DFT results

## cristobalite-like BPO$_{4}$, missing O atom (v$_{\mathrm{O}}$)
r²SCAN with HSE06 band edges results
remark: further charges may be stable
unpaired electrons (charge +2): 0.00
unpaired electrons (charge +1): 1
unpaired electrons (charge 0): 0.00

## Ca$_{3}$SbBO$_{3}$ in P6$_{3}$/mmc, H interstitial (H$_{\mathrm{i}}$)
r²SCAN with HSE06 band edges results
unpaired electrons (charge +1): 0.00
unpaired electrons (charge 0): 1
unpaired electrons (charge -1): 0.00

## cubic SrTiO3 in Pm-3m, Mo on Sr's site
r²SCAN with HSE06 band edges results
remark: further charges may be stable; The perfect crystal gains by a distortion that a defect or a carrier set off in another calculation, so it is probably unstable at 0 K, and these numbers are for the undistorted form
unpaired electrons (charge +4): 0.00
unpaired electrons (charge +3): 1
unpaired electrons (charge +2): 2

## MgZnO2 in Pmc21, Mg vacancy
r²SCAN with HSE06 band edges results
unpaired electrons (charge -1): 1
unpaired electrons (charge -2): 0.00

## NZP-type BaZr$_{4}$(PO$_{4}$)$_{6}$, Ba interstitial (Ba$_{\mathrm{i}}$)
r²SCAN with HSE06 band edges results
remark: further charges may be stable
unpaired electrons (charge +2): 0.00
unpaired electrons (charge +1): 1

## Sr$_{2}$Bi$_{2}$O$_{2}$Se$_{3}$ in C2/m, substitutional Eu impurity at the Bi site (Eu$_{\mathrm{Bi}}$)
r²SCAN with HSE06 band edges results
unpaired electrons (charge 0): 6
unpaired electrons (charge -1): 7

## La$_{3}$CuSiSe$_{7}$ in P6$_{3}$, Cu on the La site (Cu$_{\mathrm{La}}$)
r²SCAN+rVV10 with HSE06 band edges results
unpaired electrons (charge 0): 0.00
unpaired electrons (charge -1): 1
unpaired electrons (charge -2): 0.00

## tetragonal Cu$_{2}$S, substitutional P impurity at the S site (P$_{\mathrm{S}}$)
r²SCAN with HSE06 band edges results
unpaired electrons (charge 0): 1
unpaired electrons (charge -1): 0.00